Within r2SCAN+rVV10, 1T-HfS2 is found to have a cell volume V (Z = 1) of 66.81 Å³.
MoWErNaO8 [I-4, #82] was studied in r2SCAN, where its cell volume V (Z = 2) equals 297.1 Å³ and its volume per atom equals 12.38 Å³.
CdMgK2Sb2 [P-4m2, #115] was studied in vdW-DF-C09, where its cell volume V equals 183.8 Å³ and its number of atoms in the cell equals 6.
Within EAM (force field), CuAl2 [Immm, #71] (remark: doubtful: it relaxed to a cell whose proportions differ from the given one's by over 8%) is found to have a cell volume V (Z = 2) of 82.32 Å³.
Mg4AsI5 [P-62m, #189] was studied in SevenNet-l3i5 (machine-learned potential), where its cell volume V (Z = 1) equals 359.0 Å³ and its volume per atom equals 35.90 Å³.
Within PBEsol, Zn2IrY3 [P4/mmm, #123] is found to have a cell volume V of 125.8 Å³ and a number of atoms in the cell of 6.
Sn4Ir3 [P-1, #2] was studied in SevenNet-0 (machine-learned potential), where its cell volume V equals 143.9 Å³ and its number of formula units Z equals 1.
Within RPBE, alpha-quartz GeO2 [P3221] is found to have a cell volume V (Z = 3) of 136.4 Å³.
Sn3O4 [P2_1/c, #14] was studied in r2SCAN+rVV10, where its cell volume V (14 atoms) equals 226.1 Å³.
Within r2SCAN, U3O8 [Cmcm] is found to have a cell volume V of 676.5 Å³ and a number of formula units Z of 4.
UO2(OH)2 [R-3m] was studied in r2SCAN+rVV10, where its cell volume V (hexagonal axes, 21 atoms) equals 229.7 Å³.
SnGaMg6 [Amm2, #38] was studied in r2SCAN, where its cell volume V equals 346.0 Å³, its number of formula units Z equals 2 and its volume per atom equals 21.62 Å³.
V5Li2F12 [P2, #3] was studied in PBE, where its cell volume V equals 218.7 Å³, its number of atoms in the cell equals 19 and its volume per atom equals 11.51 Å³.
Within PBEsol, Al3Y2Cd3 [P-6m2, #187] is found to have a cell volume V of 187.8 Å³ and a number of formula units Z of 1.
Within r2SCAN, Tc2RbCsO8 [R-3m, #166] is found to have a cell volume V (hexagonal axes) of 711.7 Å³ and a number of formula units Z of 3.
Ti2Ta3CN4 [P-6m2, #187] was studied in PBEsol, where its cell volume V (10 atoms) equals 104.0 Å³.
Na6NBi [P-6m2, #187] was studied in PBEsol, where its cell volume V (8 atoms) equals 192.8 Å³.
C [Fd-3m] was studied in GFN1-xTB (tight binding), where its cell volume V equals 44.53 Å³, its number of atoms in the cell equals 8 and its volume per atom equals 5.566 Å³.
Within CHGNet 0.3.0 (machine-learned potential), VMgBaO4 [I4mm, #107] is found to have a cell volume V of 206.3 Å³ and a number of formula units Z of 2.
o-RuScSi was studied in r2SCAN, where its cell volume V equals 191.4 Å³, its number of atoms in the cell equals 12 and its volume per atom equals 15.95 Å³.
Within HSE06, BiCuS2 [R-3m, #166] is found to have a cell volume V (hexagonal axes, 12 atoms) of 327.1 Å³.
Zr2N2Te [C2/c, #15] was studied in r2SCAN, where its cell volume V equals 382.6 Å³, its number of formula units Z equals 4 and its volume per atom equals 19.13 Å³.
ZrLa3N4 [C2/c, #15] was studied in r2SCAN, where its cell volume V (Z = 4) equals 529.0 Å³.
Al2GaIn2As5 [I-4m2, #119] was studied in SevenNet-l3i5 (machine-learned potential), where its cell volume V (20 atoms) equals 520.7 Å³.
Within r2SCAN, Al2Be2S5 [P1, #1] is found to have a cell volume V (9 atoms) of 164.4 Å³.
Au2ZnSnO4 [P-3m1] was studied in MACE-MPA-0 (machine-learned potential), where its cell volume V equals 116.5 Å³ and its number of formula units Z equals 1.
Within r2SCAN, Ga5Co11Mn4 [R-3m, #166] is found to have a cell volume V (hexagonal axes, Z = 3) of 694.2 Å³.
Within HSE06, LiAg2Si [Fm-3m] is found to have a cell volume V of 245.2 Å³ and a number of formula units Z of 4.
Within PBEsol, BiAuTe2 [P3m1, #156] is found to have a cell volume V (Z = 1) of 141.8 Å³.
Within vdW-DF2, Ga2InAu [P4/mmm, #123] (remark: doubtful: it relaxed to a cell whose proportions differ from the given one's by over 8%) is found to have a cell volume V of 103.7 Å³ and a number of atoms in the cell of 4.
NbMoCu2Al4 [C222] was studied in r2SCAN, where its cell volume V equals 700.1 Å³ and its number of atoms in the cell equals 48.
Within PBEsol, InBPSb [R3m, #160] is found to have a cell volume V (hexagonal axes) of 258.5 Å³ and a number of formula units Z of 3.